Formula & Symmetry & Method & Result \\
\hline
AuCuPtTi & I$\bar{4}$m2 & DFT (r2SCAN) & unit cell volume 118.2 Å³; number of formula units Z 2 \\
FeGe2 & I4/mcm & r2SCAN0 & unit cell volume 178.7 Å³; number of formula units Z 4 \\
BiLi$_2$RbCl$_6$ & R$\bar{3}$ & hybrid DFT (HSE06) & unit cell volume (hexagonal axes) 914.9 Å³; number of formula units Z 3 \\
Zr$_3$Se$_4$Te$_2$ & P$\bar{3}$m1 & BEEF-vdW & unit cell volume (Z = 1) 265.1 Å³ \\
NaO$_2$ & Cmcm & DFT (r2SCAN) & unit cell volume 141.7 Å³; number of atoms in the cell 12 \\
SnK$_5$As$_3$ & P2$_1$/c & DFT (PBEsol) & unit cell volume 1153 Å³; number of formula units Z 4 \\
In$_4$AgMg$_5$ & P4/mmm & DFT (r2SCAN) & unit cell volume (Z = 1) 218.1 Å³; volume per atom 21.81 Å³ \\
Sn3Si5 & Pm & DFT (r2SCAN) & unit cell volume 202.0 Å³; number of formula units Z 1 \\
WMo4ReC6 & P-62m & DFT (r2SCAN) & unit cell volume (12 atoms) 123.2 Å³ \\
Ti$_2$HfN$_2$ & R$\bar{3}$m & DFT (r2SCAN) & unit cell volume (hexagonal axes) 181.8 Å³; number of formula units Z 3 \\
WNb$_2$CN$_2$ & P$\bar{6}$m2 & DFT (PBEsol) & unit cell volume (6 atoms) 63.73 Å³ \\
LiGe3P3 & Pmc21 & DFT (r2SCAN) & unit cell volume 289.8 Å³; number of formula units Z 2 \\
La2RhBi4 & P-4m2 & r2SCAN+rVV10 & unit cell volume (7 atoms) 210.6 Å³ \\
MnRh2Ti & Fm-3m & PET-OMat-S (machine-learned potential) & unit cell volume 231.7 Å³; number of atoms in the cell 16 \\
cubic perovskite CoSrO$_3$ & - & DFT (PBEsol) & unit cell volume 54.05 Å³; number of atoms in the cell 5; volume per atom 10.81 Å³ \\
L10 CuNi & P4/mmm & DFT (r2SCAN) & unit cell volume 21.74 Å³; number of formula units Z 1 \\
GaInNi$_{12}$Mn$_2$ & I4/mmm & SevenNet-0 (machine-learned potential) & unit cell volume (32 atoms) 371.1 Å³ \\
Pb$_3$Mo$_2$Sb & Fmm2 & PET-OMat-S (machine-learned potential) & unit cell volume (24 atoms) 544.6 Å³ \\
GeSi$_3$ & P3m1 & DFT (PBEsol) & unit cell volume 82.36 Å³; number of formula units Z 1 \\
Ga$_2$SiTe & P3m1 & r2SCAN+rVV10 & unit cell volume (4 atoms) 101.9 Å³ \\
NiPtSi$_2$ & P4mm & DFT-LDA & unit cell volume (Z = 1) 51.06 Å³ \\
Pt$_2$Au$_7$ & P$\bar{3}$1m & DFT (PBEsol) & unit cell volume (9 atoms) 148.6 Å³ \\
rocksalt SrO & - & r2SCAN+D3(BJ)-ATM & unit cell volume (Z = 4) 136.2 Å³; volume per atom 17.02 Å³ \\
Ga$_2$In$_2$P$_3$As & R3m & GFN1-xTB (tight binding) & unit cell volume (hexagonal axes, 24 atoms) 586.1 Å³; volume per atom 24.42 Å³ \\